Simulation summary

[r2SCAN+rVV10] C₆H₅CuN₄O₂S [P2₁/c]: mean Bader charge (Cu) = 0.68 e, mean Bader charge (C) = 0.44 e, mean Bader charge (O) = -0.52 e, mean Bader charge (N) = -0.93 e, mean Bader charge (H) = 0.26 e, mean Bader charge (S) = 0.13 e